Simulation summary

4H-tin disulfide was studied in optB86b-vdW, where its unit cell volume (6 atoms) equals 138.4 Å³. tetragonal TiCo2Al (space group P4/mmm, #123) was studied in EAM (force field), where its unit cell volume (Z = 1) equals 55.49 Å³ and its volume per atom equals 13.87 Å³. Within vdW-DF-cx, GeSi7 (space group P-4m2) is found to have a unit cell volume (8 atoms) of 167.6 Å³. orthorhombic Mg2TiAl (space group F222, #22) was studied in DFT-HSE06, where its unit cell volume equals 309.1 Å³, its number of atoms in the cell equals 16 and its volume per atom equals 19.32 Å³. Within PET-OMat-S (machine-learned potential), Ru6HfGe4 (space group P-6m2) is found to have a unit cell volume of 168.8 Å³, a number of formula units Z of 1 and a volume per atom of 15.34 Å³. trigonal SrRu2O6 (space group P-31m, #162) was studied in DFT-r2SCAN, where its unit cell volume (Z = 1) equals 122.9 Å³. Within MEAM (force field), 21R-silicon carbide is found to have a unit cell volume (hexagonal axes) of 434.8 Å³ and a number of formula units Z of 21. Within DFT-r2SCAN, orthorhombic NiCo3Si8 (space group Cmmm, #65) is found to have a unit cell volume (24 atoms) of 301.4 Å³.